DFT results

When ScSrSb (I4/mmm, no. 139) is calculated with r²SCAN+rVV10, the slope of ln(magnetic moment) vs. ln(volume) is 0.22 and the K is 48.4 GPa.
When positive charge carriers (holes) in Al5AgTe8 (P-42m, no. 111) is calculated with r²SCAN+SOC (remark: The undoped crystal's own electrons and holes change the coefficient by 10 μV/K or more up to 10¹⁸ per cm³ at 900 K, and the second set's often at heavier doping and lower temperature too. Those values hang on the gap, and on giving electrons and holes the same relaxation time. r2SCAN usually makes a gap too narrow. HSE06 gives these bands a gap of 1.63 eV), the thermoelectric power at 600 K and a carrier density of 1e+18 cm⁻³ is 690 μV/K, the thermoelectric power at 600 K and a carrier density of 1e+19 cm⁻³ is 492 μV/K, the thermoelectric power at 600 K and a carrier density of 1e+20 cm⁻³ is 294 μV/K and the thermoelectric power at 600 K and a carrier density of 1e+21 cm⁻³ is 106 μV/K.
We ran r²SCAN+rVV10 on KPb2I5 (I4/mcm) and found that its root-mean-square displacement of K along one axis at 0 K is 0.078 Å, its root-mean-square displacement of Pb along one axis at 0 K is 0.047 Å and its root-mean-square displacement of I along one axis at 0 K is 0.049 Å.
We ran r²SCAN+rVV10 on Y6Ge2SiTe3 (C2/m, no. 12) and found that its mean net atomic charge of Y from Bader analysis is 1.73 e, its mean net atomic charge of Ge from Bader analysis is -2.08 e, its mean net atomic charge of Si from Bader analysis is -2.10 e and its mean net atomic charge of Te from Bader analysis is -1.39 e.
When La3Bi2Te3 (P63/mcm) is calculated with r²SCAN+rVV10, the formation energy is -1.41 eV atom⁻¹.
We ran r2SCAN on GaIr2YB (Cmcm, no. 63) and found that its Vzz(Y) is -1.54 ×10²¹ V/m², its η of the EFG at Y is 0.88, its Vzz(Ga) is 6.03 ×10²¹ V/m², its η of the EFG at Ga is 0.42, its unsigned quadrupole coupling constant (QCC) of Ga is 24.9 MHz and its highest zero-field quadrupole resonance frequency of the Ga nuclei is 12.8 MHz.
We ran r2SCAN on AlCr6Ge (Pm-3, no. 200) and found that its shear modulus is 101 GPa, its elastic modulus is 219 GPa, its Poisson's ratio (μ) is 0.08, its mass density is 6.52 g/cm³, its K is 87.9 GPa and its universal anisotropy index A^U is 0.01.
When Fe4MoSc (F-43m, no. 216) is calculated with r2SCAN, the electron occupation of the 3d subshell per scandium atom is 1.9, the occupied Sc 3d band center relative to the Fermi level is -2.12 eV, the electron occupation of the 4d subshell per molybdenum atom is 5.4, the occupied Mo 4d band center relative to the Fermi level is -2.31 eV, the electron occupation of the 3d subshell per iron atom is 6.7 and the occupied Fe 3d band center relative to the Fermi level is -2.60 eV.
When CsBr2 (C2/m, no. 12) is calculated with PBEsol, the lowest zone-center optical phonon frequency (negative if imaginary) is 14.73 cm-1, the average electronic part of the relative permittivity is 3.759 and the direction-averaged n(0) is 1.939.
When CaMgSn (P4/nmm) (at 300 K) is calculated with r2SCAN, the median heat-carrier MFP is 25 nm, the median phonon group velocity (heat-carrying modes) is 2.3 km/s and the median relaxation time τ of the heat carriers is 12 ps.
When Nb3TeI2Br2Cl3 (Cm, no. 8) is calculated with r²SCAN+rVV10, the mass density is 5.06 g/cm³ and the cohesive energy is 4.09 eV atom⁻¹.
When GaCu2CaS4 (I-42m, no. 121) is calculated with r2SCAN, the ρλ along the worst axis is 273 ×10⁻¹⁶ Ω m².
We ran r2SCAN on RuBaO4 (P2_1/c, no. 14) and found that its net magnetization is 0.00 μB per atom.
When Sn on the Mg site in dolomite-type MgSnB2O6 is calculated with HSE06 (remark: further charges may be stable), the (2+/0) defect level above the top of the valence band is 3.91 eV and the (2+/0) defect level below the bottom of the conduction band is 1.93 eV.
When rock-salt ThP is calculated with r2SCAN, the bulk modulus K is 117 GPa. When it is measured, the bulk modulus is 137 GPa.
When glassy SnO2-ZnO-In2O3 (molar ratio 55.2:40.6:4.2) is calculated with r²SCAN+rVV10 (remark: a learned potential made the glass), the ρ is 6.375 g/cm³, the Young's modulus E is 114.848 GPa, the average cation coordination number is 5.307, the average nearest-neighbor bond length is 2.053 Å and the energy of formation from the elements is -1.705 eV atom⁻¹.